Computed values

r2SCAN shifted to the HSE06 gap run on CaAgW2O8 (space group P-1) finished: direct absorption onset at α = 10 μm⁻¹ = 1.90 eV, ideal PCE at 0.5 μm absorber thickness (direct transitions only) = 17.8 %
r2SCAN+rVV10 shifted to the HSE06 gap run on Fr2LiAcBr6 (space group Fm-3m) finished: direct absorption onset at α = 10 μm⁻¹ = 6.02 eV, absorption coefficient at 589 nm from direct transitions = 0.00 per μm, ideal PCE at 0.5 μm absorber thickness (direct transitions only) = 0.0 %
r2SCAN+rVV10 shifted to the HSE06 gap run on cubic Rb2KLuBr6 (space group Fm-3m, cubic) finished: direct absorption onset at α = 10 μm⁻¹ = 5.96 eV, absorption coefficient at 589 nm from direct transitions = 0.00 per μm, ideal PCE at 0.5 μm absorber thickness (direct transitions only) = 0.0 %
r2SCAN shifted to the HSE06 gap run on Fr2KCuF6 (space group Fm-3m) finished: direct absorption onset at α = 10 μm⁻¹ = 4.29 eV, absorption coefficient at 589 nm from direct transitions = 0.00 per μm, ideal PCE at 0.5 μm absorber thickness (direct transitions only) = 0.0 %
r2SCAN+U shifted to the HSE06 gap run on orthorhombic Sr2VMoO6 (space group Cmme, orthorhombic) finished: direct absorption onset at α = 10 μm⁻¹ = 1.12 eV, ideal PCE at 0.5 μm absorber thickness (direct transitions only) = 18.9 %